Formula & Symmetry & Functional & Theoretical band gap [eV] \\
\hline
Au2 Cu1 Rb1 S2 & C2/m, monoclinic & DFT-HSE06 & 2.0 \\
C1 K1 Li1 N2 & P2/c, monoclinic & DFT-HSE06 & 4.9 \\